Simulation summary

Formula	Space group	Functional	Result
MoF5 (molybdenum pentafluoride)	Pbcm, no. 57	r²SCAN+U+rVV10	average on-site force constant of Mo 783 N/m; average on-site force constant of F 177 N/m
Pb3GeBr8	R-3m	HSE06	calculated smallest direct gap 2.87 eV; calculated band gap including spin-orbit coupling 2.67 eV; calculated smallest direct gap including spin–orbit coupling (SOC) 2.77 eV